{"compound": "La2Sc4InGaN8", "space_group": "No. 65", "method": "SevenNet-0 (machine-learned potential)", "unit cell volume [Å³]": 423.9, "number of atoms in the cell": 32}
{"compound": "Nb3ZrN4", "space_group": "No. 12", "method": "PET-MAD-S 1.6 (machine-learned potential)", "unit cell volume [Å³]": 179.0, "number of atoms in the cell": 16}
{"compound": "Sr2Pd12Cu5", "space_group": "No. 166", "method": "r²SCAN", "unit cell volume (hexagonal axes, 57 atoms) [Å³]": 929.7}
{"compound": "Cs3RbMo2O8", "space_group": "No. 164", "method": "HSE06", "unit cell volume [Å³]": 327.7, "number of formula units Z": 1}
{"compound": "ZrIn2Ga", "space_group": "No. 139", "method": "PET-OMAD-S (machine-learned potential)", "unit cell volume [Å³]": 161.1, "number of formula units Z": 2}
{"compound": "IrTiSi2", "space_group": "No. 31", "method": "PET-OMat-S (machine-learned potential)", "unit cell volume (Z = 2) [Å³]": 121.3}
{"compound": "PdCo4", "space_group": "No. 12", "method": "PBEsol", "unit cell volume [Å³]": 113.7, "number of formula units Z": 2, "volume per atom [Å³]": 11.37}
{"compound": "C", "space_group": "No. 96", "method": "LDA", "unit cell volume (12 atoms) [Å³]": 65.52}